r²SCAN+U predicts that La5MnOs3O16 [No. 2] has a calculated smallest direct gap of 0.92 eV and a calculated band gap with SOC of 0.77 eV.
hybrid DFT (HSE06) predicts that LaAgO2 [No. 194] has a calculated smallest direct gap of 4.30 eV and a calculated band gap with SOC of 4.16 eV.